Calculated properties

PET-OMAD-S (machine-learned potential) run on rhombohedral Li₂TaNbO₆ [R3] finished: unit-cell volume (hexagonal axes) = 315.0 Å³, number of formula units Z = 3